crystal; system; theory; remark; transition level above valence band (+1/-1) [eV]; transition level below conduction band (+1/-1) [eV]
melt-quenched amorphous Si40N40O20 (at.%); Bi incorporated on the Si site (BiSi), ⟨…⟩ over sites; HSE06; "this method failed its lab check in oxides; a learned potential made the glass"; 1.17; 3.51